{"compound": "K3SrTlSn3", "space_group": "P-1", "method": "r²SCAN", "density [g/cm³]": 4.21, "energy above competing phases [meV/atom]": 43, "cohesive energy [eV/atom]": 2.42}
{"compound": "LuMgCd", "space_group": "P63/mmc", "method": "r²SCAN", "density [g/cm³]": 7.31, "energy above competing phases [meV/atom]": 12, "cohesive energy [eV/atom]": 2.57, "states at Fermi level [per eV per atom]": 0.67}
{"compound": "Mn2Ir3", "space_group": "I4/mmm", "method": "r²SCAN", "density [g/cm³]": 16.62, "energy above competing phases [meV/atom]": 28, "cohesive energy [eV/atom]": 5.92, "states at Fermi level [per eV per atom]": 0.68}
{"compound": "SrNb2O4", "space_group": "Pbcm", "method": "r²SCAN", "density [g/cm³]": 5.97, "energy above competing phases [meV/atom]": -28, "cohesive energy [eV/atom]": 6.61}
{"compound": "AgCoPdCl6", "space_group": "Cm", "method": "r2SCAN+U", "density [g/cm³]": 3.71, "energy above competing phases [meV/atom]": 50}
{"compound": "Ca2MnSbO6", "space_group": "P-1", "method": "r2SCAN+U", "density [g/cm³]": 5.00, "energy above competing phases [meV/atom]": -11}
{"compound": "Si8BAs", "space_group": "I-4", "method": "r²SCAN", "density [g/cm³]": 2.78, "energy above competing phases [meV/atom]": 48, "cohesive energy [eV/atom]": 4.64}
{"compound": "NaAgIn2Te4", "space_group": "I-4", "method": "r2SCAN+rVV10", "density [g/cm³]": 5.10, "energy above competing phases [meV/atom]": 29, "cohesive energy [eV/atom]": 2.95}
{"compound": "GaAlO3", "space_group": "R32", "method": "r²SCAN", "density [g/cm³]": 5.30, "energy above competing phases [meV/atom]": 20, "cohesive energy [eV/atom]": 5.67}
{"compound": "CaPt3B2", "space_group": "P6/mmm", "method": "r²SCAN", "density [g/cm³]": 12.81, "energy above competing phases [meV/atom]": 105, "cohesive energy [eV/atom]": 5.85, "states at Fermi level [per eV per atom]": 0.29}
{"compound": "alpha-Sr2GeN2", "method": "r²SCAN", "density [g/cm³]": 4.91, "energy above competing phases [meV/atom]": -12, "cohesive energy [eV/atom]": 4.23}
{"compound": "SrNiIn4", "space_group": "Cmcm", "method": "r²SCAN", "density [g/cm³]": 7.13, "energy above competing phases [meV/atom]": 16, "cohesive energy [eV/atom]": 3.07, "states at Fermi level [per eV per atom]": 0.37}
{"compound": "Ta6NbGe", "space_group": "I212121", "method": "r²SCAN", "density [g/cm³]": 14.73, "cohesive energy [eV/atom]": 7.42, "states at Fermi level [per eV per atom]": 0.87}
{"compound": "ThNi9Si4", "space_group": "Ima2", "method": "r²SCAN", "density [g/cm³]": 8.39, "cohesive energy [eV/atom]": 5.28, "states at Fermi level [per eV per atom]": 0.69}
{"compound": "NpAsS", "space_group": "P21/m", "method": "r²SCAN", "density [g/cm³]": 8.69, "energy above competing phases [meV/atom]": -105, "cohesive energy [eV/atom]": 5.04, "states at Fermi level [per eV per atom]": 0.10}
{"compound": "AgHgGaSe3", "space_group": "C2", "method": "r2SCAN+rVV10", "density [g/cm³]": 6.66, "energy above competing phases [meV/atom]": 27, "cohesive energy [eV/atom]": 2.91}
{"compound": "NaZrO(PO4)", "space_group": "C2/c", "method": "r²SCAN", "density [g/cm³]": 3.65, "energy above competing phases [meV/atom]": 17, "cohesive energy [eV/atom]": 5.98}
{"compound": "Ca2ThS3", "space_group": "P-3m1", "method": "GGA-PBEsol", "density [g/cm³]": 5.09, "states at Fermi level [per eV per atom]": 0.35}
{"compound": "CsAuSe", "space_group": "Cmcm", "method": "r²SCAN", "density [g/cm³]": 6.14, "energy above competing phases [meV/atom]": -29, "cohesive energy [eV/atom]": 3.10}
{"compound": "Ta2RuN3", "space_group": "P-62m", "method": "GGA-PBEsol", "density [g/cm³]": 12.86, "mean distance to the nearest neighbour [Å]": 2.052, "lattice constant a [Å]": 5.119, "lattice constant c [Å]": 2.874, "mean distance from the Ru site to its 3 nearest neighbours [Å]": 2.012}
{"compound": "Li5Mn4O10", "space_group": "C2", "method": "r2SCAN+U", "density [g/cm³]": 4.10, "energy above competing phases [meV/atom]": 73}
{"compound": "Hf4Ga2C3", "space_group": "P-3m1", "method": "r²SCAN", "density [g/cm³]": 10.97, "energy above competing phases [meV/atom]": 93, "cohesive energy [eV/atom]": 6.80, "states at Fermi level [per eV per atom]": 0.47}
{"compound": "Cs2Co2O5", "space_group": "R-3m", "method": "r2SCAN+rVV10", "density [g/cm³]": 3.74, "energy above competing phases [meV/atom]": 118, "cohesive energy [eV/atom]": 4.21}
{"compound": "Mg2MoO5", "space_group": "C2/c", "method": "GGA-PBE", "density [g/cm³]": 2.58, "energy above competing phases [meV/atom]": 65, "cohesive energy [eV/atom]": 5.47}